DFT results

TiTaO4 (space group P21212, #18) | SevenNet-0 (machine-learned potential) | cell volume 136.4 Å³ | number of atoms in the cell 12
Sc3Si5 (space group P-62m) | r2SCAN | cell volume (8 atoms) 133.5 Å³
Fe7Pt3PdNi3 (space group P4mm, #99) | PBEsol | cell volume 172.7 Å³ | number of formula units Z 1
Ag3AsS4 (space group Pmn21, #31) | HSE06 | cell volume (16 atoms) 367.8 Å³
Li3Y3Pd2PtSi3 (space group Imm2) | GAM | cell volume 390.7 Å³ | number of formula units Z 2
Sc3Al2N5 (space group I4/mmm, #139) | r2SCAN | cell volume (20 atoms) 207.1 Å³
Bi2Mo3Te3 (space group C2/m, #12) | r2SCAN+rVV10 | cell volume 918.7 Å³ | number of atoms in the cell 32 | volume per atom 28.71 Å³
Nb2Co4AlGa (space group I-4m2) | r2SCAN | cell volume (32 atoms) 407.8 Å³